Simulation summary

Within r²SCAN, MgGa2SiAs4 (I-42m) (at 300 K) is found to have a lattice thermal conductivity within one 100 nm grain (a) of 8.3 W/(m K), a lattice thermal conductivity within one 100 nm grain (b) of 8.3 W/(m K) and a lattice thermal conductivity within one 100 nm grain (c) of 7.2 W/(m K). Within r²SCAN, Ta₂Zn₄O₉ (P-3c1) (T = 300 K) is found to have a lattice thermal conductivity within one 100 nm grain (a) of 2.3 W/(m K), a lattice thermal conductivity within one 100 nm grain (b) of 2.3 W/(m K) and a lattice thermal conductivity within one 100 nm grain (c) of 2.4 W/(m K). Within r²SCAN, boron subarsenide (R-3m) (T = 300 K) is found to have a lattice thermal conductivity within one 100 nm grain (a) of 32 W/(m K), a lattice thermal conductivity within one 100 nm grain (b) of 32 W/(m K) and a lattice thermal conductivity within one 100 nm grain (c) of 29 W/(m K). Within r²SCAN, olivine-type Mg₂SiS₄ (T = 300 K) is found to have a lattice thermal conductivity within one 100 nm grain (a) of 2.3 W/(m K), a lattice thermal conductivity within one 100 nm grain (b) of 3.2 W/(m K) and a lattice thermal conductivity within one 100 nm grain (c) of 4.5 W/(m K). InSe3 (P1) (at 300 K) was studied in r2SCAN+rVV10, where its lattice thermal conductivity within one 100 nm grain (a) equals 1.7 W/(m K), its lattice thermal conductivity within one 100 nm grain (b) equals 0.50 W/(m K) and its lattice thermal conductivity within one 100 nm grain (c) equals 0.65 W/(m K). Within r²SCAN, magnesium dititanate (C2/c) (T = 600 K) is found to have a lattice thermal conductivity within one 100 nm grain (a) of 3.3 W/(m K), a lattice thermal conductivity within one 100 nm grain (b) of 3.2 W/(m K) and a lattice thermal conductivity within one 100 nm grain (c) of 4.0 W/(m K). Within r²SCAN, IrRhMg₂O₈ (Cmmm) (T = 300 K) is found to have a lattice thermal conductivity within one 100 nm grain (a) of 9.4 W/(m K), a lattice thermal conductivity within one 100 nm grain (b) of 6.8 W/(m K) and a lattice thermal conductivity within one 100 nm grain (c) of 27 W/(m K). sodium indium tungstate (P2/c) (T = 600 K) was studied in r²SCAN, where its lattice thermal conductivity within one 100 nm grain (a) equals 1.1 W/(m K), its lattice thermal conductivity within one 100 nm grain (b) equals 1.4 W/(m K) and its lattice thermal conductivity within one 100 nm grain (c) equals 2.6 W/(m K).